Computed values

Ba2Cu3AuSb4 [P-4m2] by r²SCAN -> colour CIELAB (L*) 73, colour CIELAB (a*) -5, colour CIELAB (b*) -5, colour CIELAB (C*) 7
CSbY₃ [Cmmm] by r²SCAN -> reflectance (450 nm) 36 %, reflectance (550 nm) 36 %, reflectance (633 nm) 37 %, reflectance (650 nm) 37 %
Ca4MgAg [P4/mmm] by r²SCAN -> interband ε2 (3 eV) 3.1, interband ε2 (5 eV) 2.8
ordered ZnGa₀.₅Al₂.₅ [Cmcm] by r²SCAN -> reflectance (450 nm) 84 %, reflectance (550 nm) 79 %, reflectance (633 nm) 75 %, reflectance (650 nm) 76 %
C₃O₉Y₂ [I2₁3] by r²SCAN (remark: signs depend on the cell's orientation) -> second-harmonic coefficient (d14) 0.78 pm/V
GaSb₆Zr₁₀ [P3̄1m] by r²SCAN (remark: metallic, and in good metals electrons carry most of the heat) -> bulk over shear modulus 1.93, longitudinal sound speed 5.13 km/s, transverse sound speed 2.84 km/s, mean sound speed 3.16 km/s, Debye temperature 337 K, minimum lattice thermal conductivity 0.77 W/(m K)
LiO₂Ru [Pnnm] by r²SCAN -> shear modulus 116 GPa, Young's modulus 295 GPa
AsHf₃ [C2/c], (201̄)-oriented surface by r²SCAN -> work function 3.4 eV
ordered ZnTe₀.₅Se₀.₅ [R3m], substitutional Al impurity at the Zn site (Al_Zn), 3a site at x = 0, y = 0, z = 0, growth conditions giving the lowest defect formation energy by r2SCAN+rVV10 with HSE06 band edges -> formation energy with Fermi level at valence band top (charge +1) -0.73 eV, formation energy with Fermi level at valence band top (charge 0) 0.80 eV
BaGd₂O₅Pt [P4/mbm] by r²SCAN -> Curie Weiss temperature -11 K
Rb3Mg2PuCl9 [P-3m1] by r2SCAN+U -> nearest neighbours (Mg–Cl) 2.47 Å, nearest neighbours (Pu–Cl) 2.81 Å, nearest neighbours (Rb–Cl) 3.56 Å
Sc5GeTe4 [R-3m] by r2SCAN+rVV10, with independent particles -> film's extinction coefficient k at 248 nm 1.86, film's refractive index n at 248 nm 2.34
MnSnCl4 [Pmn21] by r2SCAN+U+rVV10 -> energy above hull 78 meV/atom, density 3.33 g/cm³, formation energy with spin-orbit coupling -1.305 eV/atom
Ac2SeO6 [Fm-3m] by r²SCAN -> electron density of states mass 0.49 m_e, effective density of conduction states at 300 K 8.7e+18 per cm³, distance to the next conduction band 1.39 eV, hole mass 2.6 m_e, hole density of states mass 14 m_e, effective density of valence states at 300 K 1.3e+21 per cm³
As₂Te₃(001) on top of Sb₂Te₃(0001) by r2SCAN+rVV10 -> work of separation 0.312 J/m², shortest distance across 3.34 Å, interface dipole 0.0552 eV
MoO₄Pb [I4₁/amd], in the unit cell of BaMoO₄ by r2SCAN-L -> mean electron mass 1.01 m_e